With r2SCAN with HSE06 band edges, we obtain for Fe on the Zn site (FeZn) in BaZn(BO3)F (#174) a number of unpaired electrons (q = +1) of 5 and a number of unpaired electrons (q = 0) of 4.
With r2SCAN with HSE06 band edges, we obtain for the O self-interstitial (O_i) in Na2PdO2 (#71) (remark: further charges may be stable) a number of unpaired electrons (q = 0) of 0.00 and a number of unpaired electrons (q = -1) of 1.
With r2SCAN with HSE06 band edges, we obtain for Cl on the O site (Cl_O) in Sr2V2O7 (strontium pyrovanadate) (#12) (Wyck. 2c, x/a = 0, y/b = 0, z/c = 0.5) (remark: further charges may be stable) a number of unpaired electrons (q = +1) of 0.00 and a number of unpaired electrons (q = 0) of 1.
With r2SCAN with HSE06 band edges, we obtain for the Ga self-interstitial (Ga_i) in Ga7AlP8 (#216) (remark: further charges may be stable) a number of unpaired electrons (q = +3) of 0.00, a number of unpaired electrons (q = +2) of 1 and a number of unpaired electrons (q = +1) of 0.00.
With r2SCAN with HSE06 band edges, we obtain for a Sr vacancy (VSr) in scheelite-type strontium molybdate (#88) (remark: further charges may be stable) a number of unpaired electrons (q = +4) of 0.00, a number of unpaired electrons (q = +1) of 1, a number of unpaired electrons (q = 0) of 0.00, a number of unpaired electrons (q = -1) of 1 and a number of unpaired electrons (q = -2) of 0.00.
With r2SCAN with HSE06 band edges, we obtain for N on O's site in Na3SbO3 (I-43m) (remark: further charges may be stable) a number of unpaired electrons (q = 0) of 1 and a number of unpaired electrons (q = -1) of 0.00.
With r2SCAN+rVV10 with HSE06 band edges, we obtain for Mn on the La site (MnLa) in SrLaAsSe (#160) a number of unpaired electrons (q = +3) of 5.
Calculations on O on the As site (OAs) in Ca4As3 (#55) (Wyckoff position 4g (0.14, 0.86, 0)) with r2SCAN+rVV10 with HSE06 band edges (remark: further charges may be stable) yield a number of unpaired electrons (q = +1) of 0.00 and a number of unpaired electrons (q = 0) of 1.